Calculations on Eu_Cd in ordered CdSe0.75S0.25 (space group Pmn21) (4b site (0.24, 0.67, 0.0), under growth conditions most favorable to the defect) with r²SCAN+rVV10 with HSE06 band edges yield a formation energy at the VBM for charge state +1 of 0.50 eV and a formation energy at the VBM for charge state 0 of 1.16 eV.
With r²SCAN+rVV10 with HSE06 band edges, we obtain for O_P in NaCl-type LaP (under the most favorable growth conditions for the defect) a formation energy at the VBM for charge state +1 of -0.04 eV and a formation energy at the VBM for charge state 0 of 0.08 eV.
Calculations on Zr_La in rhombohedral LaGaO3 (under the most favorable growth conditions for the defect) with r²SCAN with HSE06 band edges (remark: further charges may be stable) yield a formation energy at the VBM for charge state +1 of -1.37 eV and a formation energy at the VBM for charge state -1 of 8.95 eV.
With r²SCAN with HSE06 band edges, we obtain for Sb vacancy in PbSb2O6-type CaSb2O6 (space group P-31m) (in the growth that favours it most) a formation energy at the VBM for charge state 0 of 9.16 eV, a formation energy at the VBM for charge state -1 of 11.79 eV, a formation energy at the VBM for charge state -2 of 15.10 eV, a formation energy at the VBM for charge state -3 of 18.79 eV, a formation energy at the VBM for charge state -4 of 23.10 eV and a formation energy at the VBM for charge state -5 of 28.10 eV.
With r²SCAN with HSE06 band edges, we obtain for Zn vacancy in CdZnGe2P4 (space group I-4) (in the growth that favours it most) (remark: further charges may be stable) a formation energy at the VBM for charge state +4 of 2.05 eV, a formation energy at the VBM for charge state +3 of 2.01 eV, a formation energy at the VBM for charge state +2 of 1.46 eV, a formation energy at the VBM for charge state +1 of 1.73 eV, a formation energy at the VBM for charge state 0 of 2.18 eV and a formation energy at the VBM for charge state -2 of 3.17 eV.
Calculations on F_O in M-type LuTaO4 (space group C2/c) (Wyckoff site 8f, x = 0.16, y = 0.29, z = 0.66, optimal growth conditions for forming this defect) with r²SCAN with HSE06 band edges yield a formation energy at the VBM for charge state +1 of -3.44 eV, a formation energy at the VBM for charge state 0 of 0.94 eV and a formation energy at the VBM for charge state -1 of 6.22 eV.
Calculations on F_O in scheelite-type BaWO4 (space group I41/a) (under the most favorable growth conditions for the defect) with r²SCAN with HSE06 band edges yield a formation energy at the VBM for charge state +1 of -2.54 eV, a formation energy at the VBM for charge state 0 of 1.73 eV and a formation energy at the VBM for charge state -1 of 6.69 eV.
Calculations on As_Ga in luzonite Ga0.75Al0.25As (space group P-43m) (under the most favorable growth conditions for the defect) with r²SCAN with HSE06 band edges (remark: further charges may be stable) yield a formation energy at the VBM for charge state +2 of 0.33 eV, a formation energy at the VBM for charge state +1 of 0.75 eV and a formation energy at the VBM for charge state 0 of 1.62 eV.